DFT results

[HSE] K₃TaO₄ (P-62m, hexagonal): theoretical smallest valence-to-conduction band separation at the same k-point = 4.77 eV, theoretical band gap with SOC = 4.52 eV
[HSE] K₄MgAs₂ (R-3m, rhombohedral): theoretical smallest valence-to-conduction band separation at the same k-point = 1.14 eV
[HSE] MnS (P63/mmc): theoretical smallest valence-to-conduction band separation at the same k-point = 2.89 eV
[r²SCAN] Pb₄Ta₂O₉ (P3, trigonal): theoretical smallest valence-to-conduction band separation at the same k-point = 2.99 eV
[r²SCAN] K₄Sc₂Si₂O₉ (C2, monoclinic): theoretical smallest valence-to-conduction band separation at the same k-point = 4.25 eV
[HSE] MgPH (C2): theoretical smallest valence-to-conduction band separation at the same k-point = 3.32 eV
[r2SCAN+U] CaNiO₂ (R-3m, rhombohedral): theoretical smallest valence-to-conduction band separation at the same k-point = 4.02 eV
[HSE] beta-HfNI: theoretical smallest valence-to-conduction band separation at the same k-point = 2.95 eV
[HSE] MgInBr₃ (Pm-3m, cubic): theoretical smallest valence-to-conduction band separation at the same k-point = 4.07 eV
[HSE] alpha-Cs₂MoO₄: theoretical smallest valence-to-conduction band separation at the same k-point = 6.19 eV
[HSE] Cs3Ag3As2 (R-3m): theoretical smallest valence-to-conduction band separation at the same k-point = 2.10 eV
[HSE] CsAuS (Cmcm, orthorhombic): theoretical smallest valence-to-conduction band separation at the same k-point = 2.92 eV, mass density = 5.68 g cm⁻³, energy relative to the most stable decomposition products = 14 meV per atom